RbKIn2PbSn (Imm2); HSE06 hybrid DFT; unit-cell volume (24 atoms) 859.0 Å³
AuAlTe2 (P3m1); PET-OMat-S (machine-learned potential); unit-cell volume (Z = 1) 126.5 Å³
InTeI (Pmmn); optB86b-vdW; unit-cell volume (Z = 2) 235.9 Å³
ordered Sc0.125In0.875N (C2/m); DFT (PBE); unit-cell volume 411.6 Å³; number of atoms in the cell 32; volume per atom 12.86 Å³
V2Mo3 (R-3m); HSE03; unit-cell volume (hexagonal axes) 216.3 Å³; number of formula units Z 3; volume per atom 14.42 Å³
Ce2FeO5 (Pnma); r2SCAN meta-GGA; unit-cell volume 459.2 Å³; number of atoms in the cell 32; volume per atom 14.35 Å³
K5GeO3(NH)(NH2) (P-1); r2SCAN meta-GGA; unit-cell volume (Z = 2) 447.4 Å³
Hf2TiSe6 (P-3m1); optB88-vdW; unit-cell volume 221.7 Å³; number of atoms in the cell 9; volume per atom 24.64 Å³
ZnGa2GeO6 (R3); r2SCAN meta-GGA; unit-cell volume (hexagonal axes, 30 atoms) 288.9 Å³
Zr3CN2 (Immm); DFT (PBE); unit-cell volume (Z = 2) 150.3 Å³
Cs2SnS3 (Cmcm); r2SCAN meta-GGA; unit-cell volume 822.0 Å³; number of formula units Z 4
Hf2Sn3Ta2O12 (R3m); r2SCAN+rVV10; unit-cell volume (hexagonal axes, 57 atoms) 802.0 Å³